DFT results

Calculations on cubic Os<sub>4</sub>BaSb<sub>12</sub> in Im-3 with a learned potential, quasi-harmonic to first order, on a structure that the potential relaxed and DFT didn't yield an α<sub>L</sub> (directional avg., 300 K, ML potential) of 7.5 ppm/K, an average linear CTE (300–1000 K, MLIP) of 7.8 ppm/K, a MLIP-predicted mode-averaged Gruneisen parameter at T = 300 K of 1.48, an α<sub>V</sub> K<sub>T</sub> (300 K, ML potential) of 2.45 MPa/K, a linear thermal expansion coefficient along the a axis at 300 K from a machine-learning potential of 7.5 ppm/K and a linear thermal expansion coefficient along the b axis at 300 K from a machine-learned potential of 7.5 ppm/K. With a learned potential, quasi-harmonic to first order, on a structure that the potential relaxed and DFT didn't, we obtain for monoclinic Ag<sub>4</sub>Cu<sub>2</sub>MgPr<sub>2</sub> in C2/m an α<sub>L</sub> (directional avg., 300 K, ML potential) of 17.8 ppm/K, an average linear CTE (300–1000 K, MLIP) of 18.2 ppm/K, a MLIP-predicted mode-averaged Gruneisen parameter at T = 300 K of 2.01 and an α<sub>V</sub> K<sub>T</sub> (300 K, ML potential) of 4.16 MPa/K. Calculations on orthorhombic IrThB<sub>2</sub> in Pnma with PET-MAD, quasi-harmonic to first order, on a structure that the potential relaxed and DFT didn't yield an α<sub>L</sub> (directional avg., 300 K, ML potential) of 8.3 ppm/K, an average linear CTE (300–1000 K, MLIP) of 9.3 ppm/K, a MLIP-predicted mode-averaged Gruneisen parameter at T = 300 K of 1.86, an α<sub>V</sub> K<sub>T</sub> (300 K, ML potential) of 4.55 MPa/K, a linear thermal expansion coefficient along the a axis at 300 K from a machine-learning potential of 10.1 ppm/K and a linear thermal expansion coefficient along the b axis at 300 K from a machine-learned potential of 5.8 ppm/K. With a learned potential, quasi-harmonic to first order, on a structure that the potential relaxed and DFT didn't, we obtain for cubic Pt<sub>3</sub>La<sub>4</sub> in I-43d an α<sub>L</sub> (directional avg., 300 K, ML potential) of 11.1 ppm/K, an average linear CTE (300–1000 K, MLIP) of 11.2 ppm/K, a MLIP-predicted mode-averaged Gruneisen parameter at T = 300 K of 1.51, an α<sub>V</sub> K<sub>T</sub> (300 K, ML potential) of 2.31 MPa/K, a linear thermal expansion coefficient along the a axis at 300 K from a machine-learning potential of 11.1 ppm/K and a linear thermal expansion coefficient along the b axis at 300 K from a machine-learned potential of 11.1 ppm/K.